DFT results

[PBE+D3(BJ)] ZnHgI4 (P-4m2, No. 115): cell volume V (6 atoms) = 226.7 Å³
[PET-MAD-S 1.6 (machine-learned potential)] V3Al (Cmmm, No. 65): cell volume V = 110.4 Å³, number of atoms in the cell = 8, volume per atom = 13.80 Å³
[PBEsol] In2BrI (Amm2, No. 38): cell volume V = 258.8 Å³, number of formula units Z = 2, volume per atom = 32.35 Å³
[r²SCAN+rVV10] VTeS (P3m1, No. 156): cell volume V = 66.30 Å³, number of atoms in the cell = 3, volume per atom = 22.10 Å³
[r²SCAN] ScMgCBr (P6_3mc, No. 186): cell volume V (Z = 2) = 144.2 Å³
[r²SCAN] Fe2GeAs3 (P2_1, No. 4): cell volume V (Z = 2) = 186.5 Å³, volume per atom = 15.54 Å³
[r²SCAN+D3(BJ)-ATM] Ca6SeTeS4 (C2, No. 5): cell volume V (Z = 2) = 593.8 Å³
[PET-OMat-S (machine-learned potential)] AuCu3-type ScPd3: cell volume V (Z = 1) = 64.33 Å³, volume per atom = 16.08 Å³